Computed values

compound, symmetry, functional, result
C18H10F2N2O4, "P-1, No. 2", r²SCAN+rVV10 shifted to the HSE06 gap, calculated absorption onset energy minus bandgap 0.12 eV; lowest photon energy with direct absorption coefficient α_dir ≥ 10 μm⁻¹ 2.70 eV; α_direct at λ = 589 nm 0.00 per μm; photovoltaic efficiency limit of a 0.5 μm film from direct optical transitions 15.7 %
O2V, "Imm2, No. 44", r²SCAN+U shifted to the HSE06 gap, calculated absorption onset energy minus bandgap 0.05 eV; lowest photon energy with direct absorption coefficient α_dir ≥ 10 μm⁻¹ 1.96 eV; photovoltaic efficiency limit of a 0.5 μm film from direct optical transitions 27.5 %